DFT results

Task: estimate the r²SCAN result for BaIrGa in P63/mmc.
Answer: real dielectric function ε_1(633 nm) 6.5 and Im(ε) at 633 nm 28